Q: What does PET-MAD-S 1.6 (machine-learned potential) give for Ge3Hf3N8 (C2)?
A: The conventional cell volume (28 atoms) is 347.3 Å³.

Q: What does SevenNet-0 (machine-learned potential) give for AuCuHfIn (F-43m)?
A: The unit cell volume (16 atoms) is 288.1 Å³.

Q: What does r2SCAN+rVV10 give for CoSc2Ta3O6F12 (P-3)?
A: The volume of the conventional unit cell is 329.5 Å³ and the number of atoms in the cell is 24.

Q: What does SCAN give for Al3GaP4 (P-43m)?
A: The volume of the unit cell is 163.8 Å³ and the number of formula units Z is 1.